Simulation summary

Calculations on AsB$_2$P (I-42d) with AMSET without the carriers' screening of phonons (r2SCAN's bands fitted to HSE06's, with spin-orbit coupling) yield a Seebeck coefficient with 10¹⁹ holes per cm³ at 600 K by AMSET of 420 μV/K, a rate at which polar phonons scatter holes in the pure crystal at 600 K of 1.3 per ps, a ratio of the best axis's peak power factor with holes at 600 K by AMSET to the worst axis's at that doping of 1.0, a conductivity with 10¹⁹ holes per cm³ at 600 K by AMSET of 256 S/cm and a mobility with 10¹⁹ holes per cm³ at 600 K by AMSET of 160 cm²/(V s).